Within r2SCAN meta-GGA, tetragonal Mn3Co4Si (manganese cobalt silicide) in I4/mmm is found to have a cell volume V (16 atoms) of 178.7 Å³.
Within PET-OMat-S (machine-learned potential), Hf3SnO8 in P-43m is found to have a unit-cell volume (Z = 1) of 134.8 Å³ and a volume per atom of 11.23 Å³.